Computed values

formula  space group  theory  remark  total magnetic moment [μB/formula unit]
BaCaLa  P4/nmm  DFT-r2SCAN  -  0.00
(N2)(S8)2(AsNS2Cl2)(S2Cl2)  P1  r²SCAN+D4  -  0.00
W2Fe3Sb  P6_3/mmc  DFT (LDA)  another spin order may be lower  3.82
C20H12N4NiS8  P-1  rVV10  other calculations of this phase find no net moment  0.85
EuScBi  I4/mmm  r²SCAN+rVV10  -  8.06
FeGaO3 (gallium ferrite)  P1  r²SCAN+U  -  0.00
RhVO4  I41md  DFT-r2SCAN  -  0.00
Co3Pt2PdNi6  Pmm2  DFT-HSE06  another spin order may be lower  12.78
CaMg4Cu2  P4_2/mnm  DFT-r2SCAN  -  0.00
awaruite (FeNi3)  -  DFT (LDA)  -  4.62
Ni9SiSb2  R-3m  DFT-r2SCAN  -  0.00
HgCrV3O10  C2/m  DFT-r2SCAN  another spin order may be lower  2.00
Ag4ZnS3  Pca2_1  DFT-r2SCAN  -  0.00
MgCoTe2  P-4m2  revPBE  not the ground state; doubtful  2.92
B2CN2  P3m1  r²SCAN+rVV10  -  0.00
ScNi2Al3  P4/mmm  DFT-r2SCAN  -  0.00
FeCr4Sn3(PO4)8  Cm  r²SCAN+U  the magnetic order is undecided  10.00
D03 triiron aluminide  -  DFT-r2SCAN  -  7.48
hauerite (manganese disulfide)  -  DFT-r2SCAN  -  0.00
IrBeP  P2_13  DFT-r2SCAN  -  0.00
ScReAl  Imma  DFT-r2SCAN  -  0.00
NpOs2Si2  I4/mmm  DFT-PBEsol  -  3.20
RuNiCo4  C2/m  DFT-HSE06  another spin order may be lower  10.55
AgAuSe  Fddd  r²SCAN+D4  -  0.00
MgPd5Te  P4/mmm  DFT-PBEsol  -  0.00
Rb4IrS4  C2/m  PBEsol+SOC  not the ground state  2.75
Ga2AlGe3As3O18  P312  DFT-r2SCAN  -  0.00
Mg15ZnTa8N24  P1  r²SCANh  -  0.00
Li3Sr3Nd3Mg17Zn3  R3m  DFT-r2SCAN  4f moments left out  0.00
Ca4V2O9  P-3c1  DFT-r2SCAN  -  0.00
UMgPd6  P4/mmm  DFT-r2SCAN  -  0.00
GaRhO3  R-3  DFT-r2SCAN  -  0.00